First-principles data

compound & space group & method & result \\
\hline
CdMgSe$_{2}$ & #166 & DFT (PBEsol) & conventional cell volume (hexagonal axes) 256.6 Å³; number of formula units Z 3 \\
AgNiMn3O8 & R-3m & r2SCAN+U & unit cell volume (hexagonal axes, Z = 3) 476.2 Å³ \\
Li$_{3}$GeC$_{2}$ & #44 & DFT (PBE) & cell volume V 374.5 Å³; number of formula units Z 4; volume per atom 15.60 Å³ \\
CaSrS$_{2}$O$_{8}$ & #148 & r2SCAN meta-GGA & cell volume V (hexagonal axes, 36 atoms) 462.7 Å³; volume per atom 12.85 Å³ \\
Zr$_{2}$Sc$_{2}$GeSi$_{2}$Se & #63 & r2SCAN meta-GGA & conventional cell volume (32 atoms) 596.2 Å³; volume per atom 18.63 Å³ \\
AlGa$_{2}$InAs$_{4}$ & #82 & PET-OMat-S (machine-learned potential) & cell volume 401.3 Å³; number of formula units Z 2; volume per atom 25.08 Å³ \\
AuKPo$_{2}$ & #127 & r2SCAN+rVV10 & unit cell volume (8 atoms) 276.0 Å³ \\
InBP2 & P3m1 & MACE-MPA-0 (machine-learned potential) & conventional cell volume 73.16 Å³; number of formula units Z 1 \\
NbTa$_{2}$TiN$_{4}$ & #10 & r2SCAN meta-GGA & unit cell volume 83.48 Å³; number of formula units Z 1; volume per atom 10.43 Å³ \\
Ga$_{4}$InNAs$_{4}$ & #8 & DFT (PBEsol) & volume of the conventional unit cell 415.8 Å³; number of formula units Z 2; volume per atom 20.79 Å³ \\
PdFe$_{3}$Ir$_{3}$ & #63 & DFT (PBEsol) & unit cell volume 363.0 Å³; number of atoms in the cell 28 \\
rock salt lanthanum monosulfide & - & PET-OMATPES (a learned potential that was trained on r2SCAN), at its own relaxed structure and not DFT's & volume of the conventional unit cell 203.5 Å³; number of formula units Z 4; volume per atom 25.44 Å³ \\